PET-MAD-S 1.6 (machine-learned potential) run on Ca6 F1 N1 Si1 Sn1 (No. 216) (remark: doubtful: the cell and its end members may not have kept one structure) finished: energy of mixing from Ca6Sn2NF and Ca6Si2NF in the Fm-3m structure = 5.005 meV/atom